{"compound": "Pd2GeSi", "space_group": "Pmc21", "method": "MACE-MPA-0 (machine-learned potential)", "volume of the conventional unit cell [Å³]": 124.2, "number of atoms in the cell": 8, "volume per atom [Å³]": 15.52}
{"compound": "orthorhombic ordered Cd0.2Hg0.6Zn0.2Se", "space_group": "Imm2", "method": "SOGGA11", "volume of the conventional unit cell [Å³]": 613.3, "number of atoms in the cell": 20}
{"compound": "trigonal Zn3TeSe2", "space_group": "P3m1", "method": "r2SCAN+rVV10", "volume of the conventional unit cell (6 atoms) [Å³]": 145.7}
{"compound": "Ge", "method": "LAK", "volume of the conventional unit cell (8 atoms) [Å³]": 194.3, "volume per atom [Å³]": 24.29}